Computed values

## CuScW2O8 (P-1), (010) surface, ending in half a plane of Cu over O
DFT-r2SCAN results
calculated gap at face: 1.10 eV

## amorphous Si₇₄C₂₀N₆ (mass density 2.515 g cm⁻³)
r2SCAN+rVV10 results
remark: a learned potential made the glass; this method failed its lab check; its conductivities tend to be low
Allen-Feldman thermal conductivity at 300 K: 0.776 W/(m K)
thermal diffusivity at 300 K: 0.420 mm²/s